1. KMnO2 in P21/m: r2SCAN+U+rVV10 ΔH$_f$ -1.96 eV per atom
2. DyHO in I4/mmm: r²SCAN ΔH$_f$ -2.38 eV per atom